Calculated properties

We ran r²SCAN on Ag2GaAl6 (space group Immm) and found that its electrons per atom (filled shells, Ag 4d) is 9.7, its band centre from the Fermi level (filled shells, Ag 4d) is -5.94 eV, its electrons per atom (filled shells, Ga 4s) is 1.2, its band centre from the Fermi level (filled shells, Ga 4s) is -5.76 eV, its electrons per atom (filled shells, Ga 4p) is 2.1 and its band centre from the Fermi level (filled shells, Ga 4p) is -4.49 eV.
We ran r²SCAN on Zn6InGa12 (space group R-3m) and found that its electrons per atom (filled shells, Ga 4s) is 1.3, its band centre from the Fermi level (filled shells, Ga 4s) is -5.92 eV, its electrons per atom (filled shells, Ga 4p) is 2.3 and its band centre from the Fermi level (filled shells, Ga 4p) is -3.95 eV.
We ran r²SCAN on YAg6Ga2 (space group P4/mmm) and found that its electrons per atom (filled shells, Ga 4p) is 2.6 and its band centre from the Fermi level (filled shells, Ga 4p) is -2.90 eV.
When Er3Cu4Ge4 (space group Immm) is calculated with r²SCAN, the electrons per atom (filled shells, Ge 4p) is 3.3 and the band centre from the Fermi level (filled shells, Ge 4p) is -3.07 eV.
When Y2Cu2Zn (space group Immm) is calculated with r²SCAN, the electrons per atom (filled shells, Y 4d) is 2.3, the band centre from the Fermi level (filled shells, Y 4d) is -1.97 eV, the electrons per atom (filled shells, Cu 3d) is 9.7, the band centre from the Fermi level (filled shells, Cu 3d) is -3.41 eV, the electrons per atom (filled shells, Zn 3d) is 9.9 and the band centre from the Fermi level (filled shells, Zn 3d) is -7.18 eV.
When Ni5CuSb2 (space group I4/mmm) is calculated with r²SCAN, the electrons per atom (filled shells, Sb 5p) is 3.6 and the band centre from the Fermi level (filled shells, Sb 5p) is -5.32 eV.
When Cs2LiLa(BO3)2 (space group Pbcm) is calculated with r²SCAN, the electrons per atom (filled shells, Cs 5p) is 5.9, the band centre from the valence band top (filled shells, Cs 5p) is -7.01 eV, the electrons per atom (filled shells, La 5d) is 1.1, the band centre from the valence band top (filled shells, La 5d) is -2.45 eV, the electrons per atom (filled shells, La 4f) is 0.2 and the band centre from the valence band top (filled shells, La 4f) is -1.59 eV.
We ran r²SCAN on La2Pt3Ga5 (space group Ibam) and found that its electrons per atom (filled shells, La 5d) is 2.1, its band centre from the Fermi level (filled shells, La 5d) is -2.71 eV, its electrons per atom (filled shells, La 4f) is 0.2, its band centre from the Fermi level (filled shells, La 4f) is -1.98 eV, its electrons per atom (filled shells, Pt 5d) is 8.9 and its band centre from the Fermi level (filled shells, Pt 5d) is -3.70 eV.
When Ba2WO5 (space group Pnma) is calculated with r²SCAN, the electrons per atom (filled shells, Ba 5p) is 5.9, the band centre from the valence band top (filled shells, Ba 5p) is -10.62 eV, the electrons per atom (filled shells, W 5d) is 3.1, the band centre from the valence band top (filled shells, W 5d) is -3.95 eV, the electrons per atom (filled shells, O 2p) is 5.1 and the band centre from the valence band top (filled shells, O 2p) is -2.04 eV.
When HgZnSe2 (space group Pna21) is calculated with r2SCAN+rVV10, the electrons per atom (filled shells, Hg 5d) is 10, the band centre from the valence band top (filled shells, Hg 5d) is -6.54 eV, the electrons per atom (filled shells, Zn 3d) is 10, the band centre from the valence band top (filled shells, Zn 3d) is -6.58 eV, the electrons per atom (filled shells, Se 4p) is 5.1 and the band centre from the valence band top (filled shells, Se 4p) is -2.56 eV.
We ran r2SCAN+rVV10 on Ce3ScO4Br4 (space group Amm2) and found that its electrons per atom (filled shells, O 2p) is 4.7, its band centre from the valence band top (filled shells, O 2p) is -4.90 eV, its electrons per atom (filled shells, Br 4p) is 5.4 and its band centre from the valence band top (filled shells, Br 4p) is -4.33 eV.
When YPdZn (space group C2/m) is calculated with r²SCAN, the electrons per atom (filled shells, Y 4d) is 2.2, the band centre from the Fermi level (filled shells, Y 4d) is -2.26 eV, the electrons per atom (filled shells, Pd 4d) is 9.4, the band centre from the Fermi level (filled shells, Pd 4d) is -3.37 eV, the electrons per atom (filled shells, Zn 3d) is 10 and the band centre from the Fermi level (filled shells, Zn 3d) is -7.37 eV.
When Pu2Cl3F2 (space group C2/m) is calculated with r2SCAN+U, the electrons per atom (filled shells, Pu 6d) is 1.0, the band centre from the valence band top (filled shells, Pu 6d) is -6.45 eV, the electrons per atom (filled shells, Pu 5f) is 5.6, the band centre from the valence band top (filled shells, Pu 5f) is -1.33 eV, the electrons per atom (filled shells, Cl 3p) is 5.4 and the band centre from the valence band top (filled shells, Cl 3p) is -5.35 eV.
We ran r²SCAN on omeiite (OsAs2) (space group Pnnm) and found that its electrons per atom (filled shells, Os 5d) is 7.1, its band centre from the valence band top (filled shells, Os 5d) is -2.51 eV, its electrons per atom (filled shells, As 4s) is 1.6, its band centre from the valence band top (filled shells, As 4s) is -11.08 eV, its electrons per atom (filled shells, As 4p) is 3.3 and its band centre from the valence band top (filled shells, As 4p) is -3.66 eV.
We ran r²SCAN on Pt5Au3 (space group Cmmm) and found that its electrons per atom (filled shells, Pt 5d) is 9.0, its band centre from the Fermi level (filled shells, Pt 5d) is -2.84 eV, its electrons per atom (filled shells, Au 5d) is 9.7 and its band centre from the Fermi level (filled shells, Au 5d) is -4.33 eV.
We ran r²SCAN on Na2ScInO4 (space group P2/m) and found that its electrons per atom (filled shells, O 2p) is 5.1 and its band centre from the valence band top (filled shells, O 2p) is -1.47 eV.